Computed values

Compound, Space group, System, Functional, Remark, Result
CuCsS₄, "P2₁2₁2₁, orthorhombic", "S vacancy, site 4a at 0.18 0.9 0.1", r²SCAN+rVV10 with HSE06 band edges, further charges may be stable, N_unpaired (q = 0) 0.00; N_unpaired (q = -1) 1; N_unpaired (q = -2) 0.00
Be₃ZnSe₄, "P4̄3m, cubic", Se vacancy, r²SCAN with HSE06 band edges, further charges may be stable, N_unpaired (q = +2) 0.00; N_unpaired (q = 0) 0.00; N_unpaired (q = -1) 1; N_unpaired (q = -2) 0.00
SiSeS, "P2₁/c, monoclinic", N-for-Se substitution, r²SCAN+rVV10 with HSE06 band edges, further charges may be stable, N_unpaired (q = 0) 1; N_unpaired (q = -1) 0.00
Ag₂CaO₄, "I4₁/a, tetragonal", Li-for-Ca substitution, r²SCAN with HSE06 band edges, further charges may be stable, N_unpaired (q = 0) 1; N_unpaired (q = -1) 0.00